Computed values

* monoclinic hafnium(IV) oxide, pair made of Lu incorporated on the Hf sublattice and Al incorporated on the Hf sublattice: DFT-HSE06 (remark: the host may rearrange around Al_Hf–Lu_Hf(+1); a lower state of Al_Hf–Lu_Hf(+1) may be missing; shallow levels aren't counted) maximum stable defect charge q 1 e
* 4H-carborundum, pair made of P incorporated on the Si sublattice and B incorporated on the C sublattice: DFT-HSE06 (remark: shallow levels aren't counted) maximum stable defect charge q 1 e, most negative stable charge state 0 e